First-principles data

crystal & space group & method & result \\
\hline
Y3Ru2Rh & P4/mmm & r2SCAN meta-GGA & worst-axis ρ_0λ 13.0 ×10⁻¹⁶ Ω m² \\
Ba2Ag4GeSb3 & P-4m2 & r2SCAN+rVV10 & worst-axis ρ_0λ 51.4 ×10⁻¹⁶ Ω m² \\
tetragonal V4Ru4Pt5 & I4/m, No. 87 & r2SCAN meta-GGA & worst-axis ρ_0λ 16.0 ×10⁻¹⁶ Ω m²; degree of transport spin polarisation 34 % \\
orthorhombic Y3GaC3 & Pmma, No. 51 & r2SCAN meta-GGA & worst-axis ρ_0λ 44.8 ×10⁻¹⁶ Ω m² \\